crystal	space group	method	unit cell volume [Å³]	number of formula units Z
Ag₂BaTe₂	I4/mmm	DFT-LDA	268.3	2